Calculated properties

Within G₀W₀@HSE06 with spin-orbit coupling, Bi4As2Te3 (space group P-3m1) (start: HSE06) is found to have a G0W0 class margin of 0.22 eV, an E_inv (G0W0, negative for inverted bands) of -0.22 eV and a lasting inversion energy from one-shot GW of -0.22 eV.
Zn4Ge5As6Po (space group F-43m) (start: HSE06) was studied in G₀W₀@HSE06 with spin-orbit coupling, where its G0W0 class margin equals 0.85 eV, its E_inv (G0W0, negative for inverted bands) equals -0.85 eV and its lasting inversion energy from one-shot GW equals -0.85 eV.